{"formula": "lutetium orthoaluminate perovskite", "xc": "r²SCAN+D3", "volume of the conventional unit cell (20 atoms) [Å³]": 196.6, "volume per atom [Å³]": 9.830}
{"formula": "InGa3BAs5", "sg": "R3m", "xc": "PBEsol", "volume of the conventional unit cell (hexagonal axes) [Å³]": 657.4, "number of formula units Z": 3, "volume per atom [Å³]": 21.91}
{"formula": "YScAlInN4", "sg": "P2/m", "xc": "PBEsol", "volume of the conventional unit cell (Z = 1) [Å³]": 92.45}
{"formula": "KB2C6", "sg": "Amm2", "xc": "PET-OMat-S (machine-learned potential)", "volume of the conventional unit cell [Å³]": 252.8, "number of atoms in the cell": 18, "volume per atom [Å³]": 14.04}
{"formula": "Ca2AuSb", "sg": "Fm-3m", "xc": "MS0", "volume of the conventional unit cell [Å³]": 422.0, "number of formula units Z": 4, "volume per atom [Å³]": 26.37}
{"formula": "SrHfSe3 (strontium hafnium selenide)", "sg": "Amm2", "xc": "PET-MAD-S 1.6 (machine-learned potential)", "volume of the conventional unit cell [Å³]": 284.4, "number of formula units Z": 2}
{"formula": "Ti4O5", "sg": "I4/m", "xc": "r2SCAN", "volume of the conventional unit cell (18 atoms) [Å³]": 180.3}
{"formula": "Ca2Rh3Al", "sg": "R-3m", "xc": "r2SCAN", "volume of the conventional unit cell (hexagonal axes, 18 atoms) [Å³]": 319.3, "volume per atom [Å³]": 17.74}
{"formula": "NiAl2", "sg": "Fm-3m", "xc": "r²SCAN+rVV10", "volume of the conventional unit cell [Å³]": 178.4, "number of atoms in the cell": 12}
{"formula": "NaAlZr2O6", "sg": "Pmm2", "xc": "r2SCAN", "volume of the conventional unit cell (Z = 1) [Å³]": 132.9}
{"formula": "Nb3MoCN2", "sg": "Imm2", "xc": "r2SCAN", "volume of the conventional unit cell (Z = 2) [Å³]": 165.6, "volume per atom [Å³]": 11.83}
{"formula": "2H-WSe2", "sg": "P63/mmc", "xc": "optB86b-vdW", "volume of the conventional unit cell [Å³]": 123.8, "number of formula units Z": 2}
{"formula": "Mg3GaAs", "sg": "Pm-3m", "xc": "PBEsol", "volume of the conventional unit cell (Z = 1) [Å³]": 122.8, "volume per atom [Å³]": 24.57}
{"formula": "PdCuSn4", "sg": "P4/mmm", "xc": "r2SCAN", "volume of the conventional unit cell (Z = 1) [Å³]": 134.5}
{"formula": "Nb2TiMo", "sg": "F-43m", "xc": "MS-PBEl", "volume of the conventional unit cell (16 atoms) [Å³]": 269.5, "volume per atom [Å³]": 16.85}
{"formula": "Sr2Cd3O5", "sg": "Immm", "xc": "r2SCAN", "volume of the conventional unit cell (20 atoms) [Å³]": 305.4}
{"formula": "InP (indium monophosphide)", "xc": "PBE", "volume of the conventional unit cell [Å³]": 211.8, "number of formula units Z": 4, "volume per atom [Å³]": 26.48}
{"formula": "TaW7", "sg": "C2/m", "xc": "GAM", "volume of the conventional unit cell [Å³]": 258.3, "number of formula units Z": 2, "volume per atom [Å³]": 16.14}
{"formula": "Ra2SrHf2O7", "sg": "I4/mmm", "xc": "PET-MAD-S 1.6 (machine-learned potential)", "volume of the conventional unit cell (24 atoms) [Å³]": 386.9}
{"formula": "TaVIr2O8", "sg": "Immm", "xc": "PBEsol", "volume of the conventional unit cell (24 atoms) [Å³]": 256.2}
{"formula": "SnW2Se4Te2", "sg": "P3m1", "xc": "rVV10", "volume of the conventional unit cell [Å³]": 224.2, "number of formula units Z": 1}
{"formula": "CaEu2Zn", "sg": "P4/mmm", "xc": "r2SCAN", "volume of the conventional unit cell (4 atoms) [Å³]": 137.8}
{"formula": "W3NbS4Se4", "sg": "P3m1", "xc": "PBE+D3(BJ)", "volume of the conventional unit cell [Å³]": 226.0, "number of atoms in the cell": 12, "volume per atom [Å³]": 18.84}
{"formula": "InNa3O2", "sg": "Pmmm", "xc": "MACE-MPA-0 (machine-learned potential)", "volume of the conventional unit cell [Å³]": 106.8, "number of formula units Z": 1}